First-principles data

BaCl₆V₂ (#162) was studied in hybrid DFT (HSE06), where its calculated minimum direct band gap equals 4.17 eV.